Within r2SCAN+rVV10, at 0 K, by one route, Li3SbS4 (lithium thioantimonate) (Pmn2_1) is found to have a P_s of 58.2 μC/cm².

MnCr2O4 (manganese chromite) (Fd-3m) was studied in r²SCAN, where its volumetric mass density equals 4.97 g/cm^3, its E_hull (compound itself excluded from the hull) equals -45 meV atom⁻¹ and its atomisation energy per atom equals 5.43 eV per atom. In the lab, it shows a density of 4.97 g/cm³ (spinel).

Within HSE, PdZnF6 (R-3) is found to have a total magnetic moment per atom of 0.00 μB/atom.

Within r2SCAN+rVV10, Ruddlesden-Popper ZrBa2S4 is found to have a volumetric mass density of 4.23 g/cm^3, an E_hull (compound itself excluded from the hull) of -2 meV atom⁻¹ and an atomisation energy per atom of 5.50 eV per atom.

Within GGA-PBEsol, SrZnAsF (P4/nmm) is found to have a conduction-band effective mass of 0.22 m_e.

A neutral O vacancy defect (Vac_O) in Dion–Jacobson phase Nb3Sr2CsO10 (under oxygen-rich conditions) was studied in r²SCAN, where its formation enthalpy equals 3.21 eV.

antifluorite K2Se (Fm-3m) was studied in GW (G₀W₀@PBE), where its calculated band-gap energy equals 3.71 eV.

YCs3Br6 (P2_1/c) was studied in r²SCAN, where its calculated band-gap energy equals 4.95 eV.

Within r2SCAN, of the electrons alone, at long wavelengths, Y2AsO4N3 (C2) is found to have a birefringence magnitude of 0.205 and an index of refraction of 1.891.

wurtzite aluminum nitride (under 4.5 GPa) was studied in GGA-PBEsol, where its lowest q = 0 optical phonon frequency ν_opt (minus sign if imaginary) equals 235.3 cm⁻¹, its orientation-averaged phonon thermal conductivity at 300 K equals 356.2 W/(m K), its phonon thermal conductivity perpendicular to the c-axis at 300 K equals 368.0 W/(m K), its lattice contribution to the c-axis thermal conductivity at 300 K equals 332.6 W/(m K) and its orientation-averaged phonon thermal conductivity at 300 K for isotopically pure material equals 356.7 W/(m K). When AlN (2H, P63mc) at ambient pressure is measured, the thermal conductivity is 2.85 W/(cm K). When AlN (P63mc) at ambient pressure is measured, the thermal conductivity is 170 W/(m K) (packaging ceramic) and the thermal conductivity is 180 W/(m K) (ceramic, sintered).

An ultrathin sheet of H2CoO2 (P-3m1) (2-layer-thick film) was studied in rev-vdW-DF2, where its energy of cleavage equals 0.55 J m⁻².

double perovskite NbCrSr2O6 was studied in r2SCAN+rVV10, where its mean atomic volume equals 12.1 A^3/atom.